Computed values

Mn2CoSn3 (Cmmm) was studied in DFT (r2SCAN), where its log moment slope with log volume equals 1.10 and its hydrostatic bulk modulus equals 60.2 GPa.
Within DFT (r2SCAN), Sn5As4S (I4/mmm, no. 139) is found to have an energy of formation of -0.1 eV per atom.
Within hybrid DFT (HSE06), a (010)-oriented Sc5Sb4Se surface (Immm, no. 71) (8.6 Å film) is found to have a work function of 3.7 eV.
tetragonal ZnSiAs2(101) covered by delafossite PtCoO2(01-12) was studied in r2SCAN+rVV10 (remark: this method failed a lab check: work of separation), where its work of separation equals 1.30 J/m².
Within r2SCAN+U, the (023) surface of post-perovskite Fe2O3 (Cmcm) (remark: may be polar) is found to have a surface energy of 1.0 J/m². As measured, Fe2O3 (R-3c) has a mean surface energy of 1.357 J/m².
The (11-28) surface of ScMoC2 (P63/mmc) was studied in DFT (r2SCAN), where its work function equals 3.9 eV.
Li(H2SeO3)(HSeO3) (Pc, no. 7) was studied in DFT (r2SCAN), where its largest shear thickness coupling k2 equals 2.2 %, its largest clamped film e31f equals 0.28 C/m² and its largest harvesting figure equals 1.2 GPa.
YCuOTe (P4/nmm, no. 129) was studied in DFT-PBEsol, where its elastic constant C33 equals 106.6 GPa, its elastic constant C44 equals 22.56 GPa, its Poisson's ratio (Hill average) equals 0.321, its longitudinal speed of sound in a polycrystal equals 4.351 km/s, its transverse speed of sound in a polycrystal equals 2.235 km/s and its elastic Debye temperature equals 284.5 K.
Within DFT (r2SCAN), Sr6Ca5Mg (Immm, no. 71) is found to have an energy above hull of 50 meV/atom, a cohesive energy of 1.88 eV/atom and a density of 2.19 g/cm³.
Within PBEsol+DMFT, substitutional O on the N site (O_N) in V4N2PAs (P-6m2, no. 187) (1 in 8) is found to have a largest lasting moment of a d shell in the paramagnet of 0.400 μB and a largest instantaneous moment of a d shell of 1.870 μB.
BeSeO3·H2O (P212121, no. 19) was studied in hybrid DFT (HSE06), where its calculated least direct gap equals 6.58 eV and its calculated band gap with spin-orbit coupling equals 6.57 eV.
Y3IrO7 (P21/m, no. 11) was studied in DFT (r2SCAN), where its energy above hull equals 11 meV/atom, its cohesive energy equals 6.51 eV/atom, its density equals 6.76 g/cm³ and its formation energy with spin-orbit coupling equals -2.946 eV/atom.
Fr4PuO5 (I4, no. 79) was studied in r2SCAN+rVV10, where its calculated least direct gap equals 1.36 eV and its calculated band gap with spin-orbit coupling equals 1.27 eV.
Substitutional Al on the Zn site (AlZn) in Zn3TeSe2 (Cc, no. 9) (site 4a at 0 0.08 0, in the growth that favours it most) was studied in r2SCAN+rVV10 with HSE06 band edges, where its formation energy with Fermi level in mid gap equals 0.06 eV.
A random alloy of Hf0.75Zr0.25B2 (P6/mmm) was studied in DFT (r2SCAN), where its mean nearest neighbour distances (Hf–B) equals 2.52 Å and its mean nearest neighbour distances (Zr–B) equals 2.53 Å.
Within DFT (r2SCAN), SrRhCu3 (Cmcm) is found to have a net moment of 0.0 μB per atom.
La2Ag3GaAl4 (P-4m2, no. 115) was studied in DFT (LDA), where its density of states within about 0.4 eV of the Fermi level equals 0.473 states/eV per atom.
Y2CuAu3Ge4 (P-4m2) was studied in DFT (r2SCAN), where its electrons per atom (filled shells, Ge 4s) equals 1.5, its band centre from the Fermi level (filled shells, Ge 4s) equals -8.96 eV, its electrons per atom (filled shells, Ge 4p) equals 3.1 and its band centre from the Fermi level (filled shells, Ge 4p) equals -3.77 eV.
Within DFT (r2SCAN), Ir2HfAl (I4/mmm, no. 139) is found to have a highest phonon energy of 42 meV.
Within PET-OMAD-S (machine-learned potential), MgWS4 (P2/c, no. 13) is found to have a shear modulus (Hill average) of 19.00 GPa, a Young's modulus (Hill average) of 51.93 GPa, a Poisson's ratio (Hill average) of 0.366, a longitudinal speed of sound in a polycrystal of 4.406 km/s, a transverse speed of sound in a polycrystal of 2.022 km/s and an elastic Debye temperature of 249.8 K.
Within r2SCAN+rVV10, SrGa2Te2Se2 (Cccm, no. 66) (remark: without LO-TO splitting) is found to have a top optical phonon of 268 cm⁻¹.
BaAuInSn2 (Imm2, no. 44) was studied in DFT (r2SCAN), where its interband ε2 (0.5 eV) equals 56, its interband ε2 (0.75 eV) equals 34, its interband ε2 (1 eV) equals 22, its interband ε2 (1.25 eV) equals 17, its interband ε2 (1.5 eV) equals 21 and its interband ε2 (2 eV) equals 23.
HgPdIr2O6 (Cmmm, no. 65) was studied in DFT (r2SCAN), where its resistivity times mean free path along worst axis equals 33.1 ×10⁻¹⁶ Ω m².
Within DFT (r2SCAN), Nb4Ir5In (P4/mmm, no. 123) is found to have a unscreened plasma energy of free electrons of 6.37 eV, a least unscreened plasma energy over polarisations of 5.61 eV, a lowest plasmon of 13.08 eV, a sunlight absorbed by an opaque piece of 38 %, a daylight through a 10 nm film of 13 % and a width of hyperbolic range of 0.00 eV.
TiV7 (R-3m, no. 166) was studied in DFT (r2SCAN), where its states at the Fermi level equals 1.36 per eV per atom.
CsNaCdCl4 (P21/m, no. 11) was studied in r2SCAN+rVV10, where its energy above hull equals 93 meV/atom, its cohesive energy equals 3.06 eV/atom and its density equals 3.21 g/cm³.
ZnBeS2 (I-42d, no. 122) was studied in DFT (r2SCAN), where its powder d equals 5.04 pm/V, its largest d with pump and harmonic polarised alike equals 6.88 pm/V and its Miller ratio equals 0.066 pm/V.
Within DFT (r2SCAN), CaSO3 (P21/c, no. 14) (at 600 K) is found to have a lattice thermal conductivity within one 100 nm grain (a) of 1.2 W/(m K), a lattice thermal conductivity within one 100 nm grain (b) of 2.0 W/(m K) and a lattice thermal conductivity within one 100 nm grain (c) of 1.8 W/(m K).
BaMgAg2In (I-4m2) was studied in DFT-PBEsol, where its density of states within about 0.2 eV of the Fermi level equals 0.584 states/eV per atom, its shear modulus (Hill average) equals 14.37 GPa, its Young's modulus (Hill average) equals 39.16 GPa, its elastic constant C11 equals 58.52 GPa, its elastic constant C12 equals 38.74 GPa and its elastic constant C13 equals 41.75 GPa.
Cd4HgSe2Te3 (R3m, no. 160) (+3.6% uniaxial strain along [11-20], other dimensions held) was studied in hybrid DFT (HSE06), where its mean distance to the nearest neighbour equals 2.758 Å, its shortest distance from Cd to its first shell of neighbours equals 2.684 Å and its longest distance from Cd to its first shell of neighbours equals 2.868 Å.
NaYTe2 (R-3m) was studied in r2SCAN+rVV10, where its nearest neighbours (Y–Te) equals 3.09 Å and its nearest neighbours (Na–Te) equals 3.21 Å.
K7CaGd2B15O30 (R32, no. 155) was studied in DFT (r2SCAN), where its net moment equals 0.3 μB per atom.